First-principles data

AgZnVO4 in I-4 was studied in r²SCAN (remark: without LO-TO splitting), where its top zone-centre optical mode equals 851 cm-1.
CdZnSeS in P3m1 was studied in r²SCAN (remark: without LO-TO splitting), where its top zone-centre optical mode equals 297 cm-1.
Within r²SCAN, Be2CaAs2 in P-3m1, #164 (remark: without LO-TO splitting) is found to have a top zone-centre optical mode of 476 cm-1.
Within r²SCAN, RbCaSbCl6 in P312 (remark: without LO-TO splitting) is found to have a top zone-centre optical mode of 255 cm-1.